DFT results

cubic Pd$_{2}$ZrIn in Fm-3m by DFT-r2SCAN => bulk modulus B$_{0}$ 152 GPa
C4H12BN in P-1 by r2SCAN+rVV10 => bulk modulus B$_{0}$ 12 GPa
tetragonal YCu$_{2}$Ge$_{2}$ in I4/mmm by DFT-r2SCAN => bulk modulus B$_{0}$ 111 GPa
orthorhombic V$_{2}$Co$_{3}$Ni$_{3}$ in Pmmm by DFT-r2SCAN => bulk modulus B$_{0}$ 200 GPa
monoclinic YIn$_{3}$S$_{6}$ in P2$_{1}$/m by DFT-r2SCAN => bulk modulus B$_{0}$ 71 GPa
SrVTeO6 in P-31c by DFT-r2SCAN => bulk modulus B$_{0}$ 104 GPa
SrSnS2 in R-3m by PET-OMat-S (machine-learned potential) => bulk modulus B$_{0}$ 50 GPa
cubic Mg$_{4}$P$_{6}$ON$_{12}$ in I-43m by DFT-r2SCAN => bulk modulus B$_{0}$ 155 GPa
hexagonal TiNbGeC in P-6m2 by PET-OMat-S (machine-learned potential) => bulk modulus B$_{0}$ 173 GPa
tetragonal Ti$_{2}$CoIr in P4/mmm by DFT-r2SCAN => bulk modulus B$_{0}$ 202 GPa
Cd2Mg2SSe3 in P3m1 by PET-OMAD-S (machine-learned potential) => bulk modulus B$_{0}$ 51 GPa
tetragonal SrPdAl in P4/nmm by DFT-r2SCAN => bulk modulus B$_{0}$ 35 GPa
orthorhombic ZrNi$_{5}$B$_{2}$ in Immm by DFT-r2SCAN => bulk modulus B$_{0}$ 238 GPa
Nd3Pt4 in R-3 by DFT-r2SCAN => bulk modulus B$_{0}$ 110 GPa
monoclinic Mn$_{3}$OF$_{8}$ in Cc by r2SCAN+U => bulk modulus B$_{0}$ 40 GPa
tetragonal Ta$_{5}$Nb$_{4}$Mo in P4/mmm by DFT-r2SCAN => bulk modulus B$_{0}$ 197 GPa